Simulation summary

With a dielectric-dependent hybrid with spin–orbit coupling, we obtain for the BaSnO₃–BaTiO₃ heterointerface, (001) orientation, at the in-plane lattice constant of PbSnO₃ (remark: this method failed a lab check: barrier for electrons) a conduction band offset E_c(BaTiO₃) − E_c(BaSnO₃) of 0.630 eV. With a dielectric-dependent hybrid with spin–orbit coupling, we obtain for the BiInO₃–KTaO₃ heterointerface, (001) orientation, at the in-plane lattice constant of LaScO₃ (remark: this method failed a lab check: barrier for electrons) a conduction band offset E_c(KTaO₃) − E_c(BiInO₃) of -0.484 eV. Calculations on the Ga₀.₆₂₅In₀.₃₇₅P–Al₀.₃₇₅In₀.₆₂₅P heterointerface, (001) orientation, at the in-plane lattice constant of In₀.₄₃₇₅Al₀.₅₆₂₅P with HSE06 with spin–orbit coupling yield a conduction band offset E_c(Al0.375In0.625P) − E_c(Ga0.625In0.375P) of 0.053 eV, a valence band offset E_v(Ga0.625In0.375P) − E_v(Al0.375In0.625P) of 0.168 eV, a calculated energy gap of Ga0.625In0.375P of 1.959 eV and a calculated energy gap of Al0.375In0.625P of 2.180 eV. With HSE06 with spin–orbit coupling, we obtain for the Al₀.₁₈₇₅In₀.₈₁₂₅As–In₀.₈₇₅Ga₀.₁₂₅As₀.₈₇₅P₀.₁₂₅ heterointerface, (001) orientation, at the in-plane lattice constant of InAs a conduction band offset E_c(In0.875Ga0.125As0.875P0.125) − E_c(Al0.1875In0.8125As) of -0.192 eV, a valence band offset E_v(Al0.1875In0.8125As) − E_v(In0.875Ga0.125As0.875P0.125) of -0.063 eV, a calculated energy gap of Al0.1875In0.8125As of 0.589 eV and a calculated energy gap of In₀.₈₇₅Ga₀.₁₂₅As₀.₈₇₅P₀.₁₂₅ of 0.333 eV.